formula & symmetry & theory & field gradient Vzz (K) [×10²¹ V/m²] & field gradient's asymmetry (K) & quadrupole coupling size (K) [MHz] & highest NQR line (K) [MHz] & field gradient Vzz (Br) [×10²¹ V/m²] & field gradient's asymmetry (Br) \\
\hline
KBr2F11 & I4/mcm & r2SCAN meta-GGA & 0.67 & 0.00 & 0.972 & 0.486 & -12.5 & 0.03 \\